Calculations on ZrAl4SiO10 (space group Amm2, no. 38) with r2SCAN meta-GGA yield a unit cell volume (32 atoms) of 325.3 Å³ and a volume per atom of 10.17 Å³.

Calculations on KO3Br (space group R3m, no. 160) with DFT (PBEsol) yield a unit cell volume (hexagonal axes, 15 atoms) of 249.7 Å³ and a volume per atom of 16.65 Å³.

Calculations on LiPt5 (space group P4/mmm, no. 123) with r2SCAN meta-GGA yield a unit cell volume (Z = 1) of 88.30 Å³.

With BEEF-vdW, we obtain for AlCuV (space group P4/nmm, no. 129) a unit cell volume (Z = 2) of 81.91 Å³.